- Ni2SiO4 (Pnma), at 300 K: r²SCAN+U heat-carrier mean free path (median) 60 nm, v$_{median}$ of heat-carrying phonons 3.9 km s⁻¹, median τ of heat-carrying phonons 14 ps